Simulation summary

When Cs2TaOI4Br (space group I4mm, no. 107) is calculated with DFT (PBEsol), the cell volume V is 701.8 Å³ and the number of formula units Z is 2.
When Sr2SbF (space group P2_1/c, no. 14) is calculated with r2SCAN meta-GGA, the cell volume V is 474.7 Å³ and the number of formula units Z is 4.
We ran DFT (PBEsol) on Zr5WC3 (space group P3m1, no. 156) and found that its cell volume V (Z = 1) is 143.2 Å³ and its volume per atom is 15.91 Å³.
We ran r2SCAN meta-GGA on MnPd4AlB2 (space group P-3m1, no. 164) and found that its cell volume V (Z = 1) is 106.9 Å³ and its volume per atom is 13.36 Å³.
We ran r2SCAN meta-GGA on TlNbO4 (space group P2/c, no. 13) and found that its cell volume V is 154.0 Å³, its number of formula units Z is 2 and its volume per atom is 12.83 Å³.
We ran r²SCAN+rVV10 on CrTiBr6 (space group P-31c, no. 163) and found that its cell volume V (16 atoms) is 440.8 Å³.
When Zn3(AsO4)2·8H2O (space group C2/m, no. 12) is calculated with r²SCAN+rVV10, the cell volume V is 606.1 Å³ and the number of atoms in the cell is 74.
When LuOBiS2 (space group P4/nmm, no. 129) is calculated with r²SCAN+D3(BJ), the cell volume V is 207.6 Å³, the number of atoms in the cell is 10 and the volume per atom is 20.76 Å³.